Computed values

AlGeTe (space group R-3m); vdW-DF-cx; volume of the unit cell (hexagonal axes, 18 atoms) 502.9 Å³
CsTi3Sn2Sb3 (space group P6/mmm); r²SCAN+rVV10; cell volume V 477.7 Å³; number of formula units Z 2
B3 zinc monoxide; PBE+D3; volume of the unit cell 97.55 Å³; number of formula units Z 4; volume per atom 12.19 Å³
Sr5Nb4O15 (space group P-3m1); r2SCAN; unit cell volume 319.9 Å³; number of atoms in the cell 24
ScTaGa (space group P4/nmm); SevenNet-l3i5 (machine-learned potential); cell volume 117.8 Å³; number of formula units Z 2
BaSrCu2As2 (space group P-3m1); r2SCAN; volume of the conventional unit cell 142.0 Å³; number of atoms in the cell 6
TiWMoCo (space group Imm2); r²SCAN+rVV10; cell volume (8 atoms) 117.1 Å³; volume per atom 14.64 Å³
Mg2C (space group Fm-3m); HSE06; unit cell volume (12 atoms) 158.5 Å³
WZr3SeTe7 (space group Pm); optB88-vdW; unit cell volume (12 atoms) 363.2 Å³; volume per atom 30.27 Å³
SrBi6V4O20 (space group P-1); r2SCAN; unit cell volume 461.9 Å³; number of formula units Z 1; volume per atom 14.90 Å³
Y2BiN2 (space group I4/mmm); r2SCAN; cell volume (10 atoms) 224.7 Å³
Ag4BrClI2 (space group I4mm); MACE-MPA-0+D3(BJ) (machine-learned potential) (remark: doubtful: it relaxed to a cell whose proportions differ from the given one's by over 8%); unit cell volume 439.3 Å³; number of formula units Z 2; volume per atom 27.45 Å³
LiMgI (space group Cmcm); r²SCAN+rVV10; volume of the conventional unit cell 653.5 Å³; number of atoms in the cell 24
Ca2Cr5O10 (space group P-1); r²SCAN+U; unit cell volume 202.5 Å³; number of atoms in the cell 17
CsRbCa2As2 (space group P4mm); PBEsol; unit cell volume 210.1 Å³; number of atoms in the cell 6
Nb3MoS7Se (space group P3m1); PBE+D3(BJ); unit cell volume (Z = 1) 223.5 Å³